| crystal | symmetry | theory | remark | result |
|---|---|---|---|---|
| glassy (SnO₂)₀.₅₇₁(ZnO)₀.₃₇(In₂O₃)₀.₀₅₈ | - | r2SCAN+rVV10 | a learned potential made the glass | density 6.459 g/cm^3; Young's modulus E 120.041 GPa; average cation coordination 5.408; mean bond distance 2.063 angstrom; energy of formation from the elements -1.722 eV per atom |
| Ca₄As₂Te | I4̄2d | r2SCAN | - | density 3.85 g/cm^3; decomposition energy ΔEd (compound minus competing phases) -5 meV per atom; cohesion energy 3.87 eV per atom |